Simulation summary

crystal & space group & theory & remark & total magnetic moment [μB per formula unit] \\
\hline
TlPbAcSe6 & I4cm & DFT-r2SCAN & - & 0.00 \\
CaTlI$_{3}$ & C2/m, monoclinic & DFT-r2SCAN & - & 0.00 \\
ZnSi$_{3}$ON$_{4}$ & Cc, monoclinic & DFT-r2SCAN & - & 0.00 \\
PrRbS$_{2}$ & R-3m, rhombohedral & PBEsol+U+SOC & other calculations of this phase find no net moment & 1.94 \\